Simulation summary

Al on InGaP2(110) by r2SCAN with HSE06 band edges (remark: this method failed a lab check: a barrier's change between two contacts on one III–V crystal; this method failed a lab check: a barrier's change between two nitrides or other such compounds on Si or Ge) => barrier height ΦBn 0.83 eV, barrier height ΦBp 0.90 eV
Co(111) (Fm3̄m)/Ge₂Sb₂Te₅(0001) (P3̄m1) by r2SCAN+rVV10 with HSE06 band edges (remark: this method failed a lab check: a barrier's change between two metals on one substrate) => barrier height ΦBn -0.07 eV, barrier height ΦBp 0.40 eV
LaGa₂(101̄2) (P6/mmm)/InPO₄(112) (Cmcm) by r2SCAN+rVV10 with HSE06 band edges (remark: this method failed a lab check: a barrier's change between two metals on one substrate) => barrier height ΦBn 0.885 eV, barrier height ΦBp 3.64 eV
PdGa–CdTe(110) interface by r2SCAN with HSE06 band edges (remark: this method failed its lab check) => barrier height ΦBn 0.23 eV, barrier height ΦBp 1.02 eV
MgB₂–BeTe(001) interface by r2SCAN with HSE06 band edges (remark: this method failed its lab check) => barrier height ΦBn 1.19 eV, barrier height ΦBp 1.22 eV
ScSi–Si(110) interface by r2SCAN with HSE06 band edges => barrier height ΦBn 0.430 eV, barrier height ΦBp 0.689 eV
ZrN(100)/1L PdSe₂ junction by r2SCAN+rVV10 with HSE06 band edges (remark: the sheet didn't stay whole; this method failed a lab check: a barrier's change between two contacts, against spectra) => barrier height ΦBn 1.01 eV, barrier height ΦBp 1.24 eV
monolayer WSSe (S side down) on Fe(110) by r2SCAN+rVV10 with HSE06 band edges (remark: this method failed a lab check: a barrier's change between two contacts, against spectra) => barrier height ΦBn 0.641 eV, barrier height ΦBp 1.289 eV
Fm-3m Ni(110) on P3121 GeO2(10-11) by r2SCAN+rVV10 with HSE06 band edges (remark: this method failed a lab check: a barrier's change between two metals on one substrate) => barrier height ΦBn 1.04 eV, barrier height ΦBp 4.39 eV
WSi2 on CdSe(0001) by r2SCAN with HSE06 band edges (remark: this method failed a lab check: a barrier's change between two contacts on one III–V crystal; this method failed a lab check: a barrier's change between two nitrides or other such compounds on Si or Ge) => barrier height ΦBn -0.462 eV, barrier height ΦBp 1.88 eV
PtCoO₂(011̄2) (R3̄m)/SiC(110) (F4̄3m) by r2SCAN+rVV10 with HSE06 band edges (remark: this method failed a lab check: a barrier's change between two metals on one substrate) => barrier height ΦBn 0.581 eV, barrier height ΦBp 1.64 eV
ThNi₂(101̄0) (P6/mmm)/LaInO₃(100) (Pnma) by r2SCAN+rVV10 with HSE06 band edges (remark: this method failed a lab check: a barrier's change between two metals on one substrate) => barrier height ΦBn 1.39 eV, barrier height ΦBp 2.96 eV
Cmcm SrSn(001) on F-43m CuCl(110) by r2SCAN+rVV10 with HSE06 band edges (remark: this method failed a lab check: a barrier's change between two metals on one substrate) => barrier height ΦBn 0.956 eV, barrier height ΦBp 1.41 eV
ScB₁₂(110) (Fm3̄m)/SiC(110) (F4̄3m) by r2SCAN+rVV10 with HSE06 band edges (remark: this method failed a lab check: a barrier's change between two metals on one substrate) => barrier height ΦBn 0.351 eV, barrier height ΦBp 1.87 eV
ZrSi–Cd₂SeTe(001) interface by r2SCAN with HSE06 band edges (remark: this method failed a lab check: a barrier's change between two contacts on one III–V crystal; this method failed a lab check: a barrier's change between two nitrides or other such compounds on Si or Ge) => barrier height ΦBn 0.20 eV, barrier height ΦBp 0.90 eV
Hf(101̄1) (P6₃/mmc)/SrHfO₃(001) (Pnma) by r2SCAN+rVV10 with HSE06 band edges (remark: this method failed a lab check: a barrier's change between two metals on one substrate) => barrier height ΦBn 0.834 eV, barrier height ΦBp 4.91 eV
ScRe₂–AlN(0001̄) interface by r2SCAN with HSE06 band edges (remark: this method failed its lab check) => barrier height ΦBn 1.18 eV, barrier height ΦBp 4.42 eV
YPt₃(100) (Pm3̄m)/NaI(100) (Fm3̄m) by r2SCAN+rVV10 with HSE06 band edges (remark: this method failed a lab check: a barrier's change between two metals on one substrate) => barrier height ΦBn 2.03 eV, barrier height ΦBp 2.44 eV
Ni₂Si–Si(100) interface, with segregated Cl by r2SCAN with HSE06 band edges (remark: this method failed its lab check) => barrier height ΦBn 0.53 eV, barrier height ΦBp 0.59 eV
MgAg(100) (Pm3̄m)/LaYO₃(100) (Pnma) by r2SCAN+rVV10 with HSE06 band edges (remark: this method failed a lab check: a barrier's change between two metals on one substrate) => barrier height ΦBn 1.92 eV, barrier height ΦBp 4.43 eV
W(100)/1L MoTe₂ junction by r2SCAN+rVV10 with HSE06 band edges (remark: the sheet didn't stay whole; this method failed a lab check: a barrier's change between two contacts, against spectra) => barrier height ΦBn 0.708 eV, barrier height ΦBp 0.668 eV
P6/mmm ScB2(0001) on 4H SiC(0001)B, fit 3 by r2SCAN+rVV10 with HSE06 band edges (remark: this method failed a lab check: a barrier's change between two metals on one substrate) => barrier height ΦBn 0.817 eV, barrier height ΦBp 2.32 eV
YCu₅(101̄0) (P6/mmm)/Ge(100) (Fd3̄m) by r2SCAN+rVV10 with HSE06 band edges (remark: this method failed a lab check: a barrier's change between two metals on one substrate) => barrier height ΦBn 0.62 eV, barrier height ΦBp 0.05 eV
ZrSi–Ge(111) interface by r2SCAN with HSE06 band edges => barrier height ΦBn 0.495 eV, barrier height ΦBp 0.157 eV
Cr(110) bonded to NaF(110) by r2SCAN+rVV10 with HSE06 band edges => barrier height ΦBn 2.42 eV
ScAl₃(111) (Pm3̄m)/MgAl₂Se₄(0001) (R3̄m) by r2SCAN+rVV10 with HSE06 band edges (remark: this method failed a lab check: a barrier's change between two metals on one substrate) => barrier height ΦBn 0.54 eV, barrier height ΦBp 1.42 eV
Ho(101̄0) (P6₃/mmc)/Ga₂AsP(001) (P4̄m2) [zincblende (100)] by r2SCAN+rVV10 with HSE06 band edges (remark: this method failed a lab check: a barrier's change between two metals on one substrate; 4f levels left out) => barrier height ΦBn 0.84 eV, barrier height ΦBp 0.92 eV
Al(110) (Fm3̄m)/Ca₃GeO(121) (Imma) by r2SCAN+rVV10 with HSE06 band edges (remark: this method failed a lab check: a barrier's change between two metals on one substrate) => barrier height ΦBn 0.837 eV, barrier height ΦBp -0.228 eV
TiSi₂–Si(100) interface, with segregated Er by r2SCAN with HSE06 band edges (remark: this method failed its lab check; 4f levels left out) => barrier height ΦBn 0.40 eV, barrier height ΦBp 0.72 eV
MgAu–6H-SiC(0001) interface by r2SCAN with HSE06 band edges (remark: this method failed its lab check) => barrier height ΦBn 1.11 eV, barrier height ΦBp 1.80 eV
Pd(111) (Fm3̄m)/NiF₂(101) (P4₂/mnm) by r2SCAN+rVV10 with HSE06 band edges (remark: this method failed a lab check: a barrier's change between two metals on one substrate) => barrier height ΦBn 3.01 eV, barrier height ΦBp 2.97 eV
PdTe–GaN(0001̄) interface by r2SCAN with HSE06 band edges (remark: this method failed its lab check) => barrier height ΦBn 1.89 eV, barrier height ΦBp 1.26 eV